First-principles data

monoclinic double perovskite Sr₂InNbO₆ was studied in revPBE+D3, where its unit cell volume (20 atoms) equals 270.6 Å³. Within GGA-PBEsol, CrAl (Pm-3m) (remark: not the ground state) is found to have a unit cell volume (2 atoms) of 27.09 Å³. Within PET-OMat-S (machine-learned potential), K₃Au₃Sb₂ (R-3m) is found to have a unit cell volume (hexagonal axes, Z = 3) of 763.5 Å³ and a volume per atom of 31.81 Å³. Ga5AlAs6 (Pmm2) was studied in GFN1-xTB (tight binding), where its unit cell volume equals 283.8 Å³ and its number of formula units Z equals 1. breyite (CaSiO₃) (P-1) was studied in r²SCAN, where its unit cell volume equals 375.3 Å³ and its number of atoms in the cell equals 30. Co₇Cu (Fm-3m) was studied in GGA-PBEsol, where its unit cell volume (32 atoms) equals 334.5 Å³ and its volume per atom equals 10.45 Å³. Hf₅ZnSb₃ (P6₃/mcm) was studied in r²SCAN, where its unit cell volume (Z = 2) equals 364.5 Å³ and its volume per atom equals 20.25 Å³. MnCd (Pm-3m) was studied in r²SCAN, where its unit cell volume (Z = 1) equals 36.32 Å³ and its volume per atom equals 18.16 Å³.